r²SCAN run on tetragonal Cu2TaTiGe4 in No. 99 finished: energy above hull (E_hull) = 8 meV/atom, crystal binding energy relative to isolated atoms = 4.76 eV per atom, electronic density of states at the Fermi level N(E_F) = 0.18 per eV per atom, γ_bare = 3.36 mJ/(mol K²), ρ = 8.99 g/cm^3, energy of formation including the spin-orbit interaction = -0.263 eV per atom
r²SCAN run on monoclinic SnGaPt2Sr in No. 11 finished: energy above hull (E_hull) = 24 meV/atom, crystal binding energy relative to isolated atoms = 4.73 eV per atom, electronic density of states at the Fermi level N(E_F) = 0.55 per eV per atom, γ_bare = 6.45 mJ/(mol K²), ρ = 10.2 g/cm^3, energy of formation including the spin-orbit interaction = -0.845 eV per atom
r²SCAN run on rhombohedral ordered Mg0.5Zn0.5ZrRh2 in No. 166 finished: energy above hull (E_hull) = 3 meV/atom, crystal binding energy relative to isolated atoms = 5.39 eV per atom, electronic density of states at the Fermi level N(E_F) = 0.21 per eV per atom, γ_bare = 1.96 mJ/(mol K²), ρ = 9.03 g/cm^3
r²SCAN run on tetragonal AuMoV2 in No. 129 finished: energy above hull (E_hull) = 44 meV/atom, crystal binding energy relative to isolated atoms = 4.70 eV per atom, electronic density of states at the Fermi level N(E_F) = 0.68 per eV per atom, γ_bare = 6.40 mJ/(mol K²), ρ = 10.98 g/cm^3, energy of formation including the spin-orbit interaction = -0.107 eV per atom
r²SCAN run on monoclinic AuPd4Sb in No. 12 finished: energy above hull (E_hull) = 50 meV/atom, crystal binding energy relative to isolated atoms = 4.00 eV per atom, electronic density of states at the Fermi level N(E_F) = 0.45 per eV per atom, γ_bare = 6.30 mJ/(mol K²), ρ = 12.68 g/cm^3, energy of formation including the spin-orbit interaction = -0.270 eV per atom
r²SCAN run on hexagonal Au2Ca in No. 191 finished: energy above hull (E_hull) = 17 meV/atom, crystal binding energy relative to isolated atoms = 3.72 eV per atom, electronic density of states at the Fermi level N(E_F) = 0.31 per eV per atom, γ_bare = 2.22 mJ/(mol K²), ρ = 10.64 g/cm^3, energy of formation including the spin-orbit interaction = -0.742 eV per atom
r²SCAN run on Sc4RhCu2In in R-3m finished: energy above hull (E_hull) = 32 meV/atom, crystal binding energy relative to isolated atoms = 4.49 eV per atom, electronic density of states at the Fermi level N(E_F) = 0.60 per eV per atom, γ_bare = 11.36 mJ/(mol K²), ρ = 5.96 g/cm^3
r²SCAN run on trigonal Al2Ti6N in No. 164 finished: energy above hull (E_hull) = 8 meV/atom, crystal binding energy relative to isolated atoms = 5.18 eV per atom, electronic density of states at the Fermi level N(E_F) = 0.39 per eV per atom, γ_bare = 8.37 mJ/(mol K²), ρ = 4.33 g/cm^3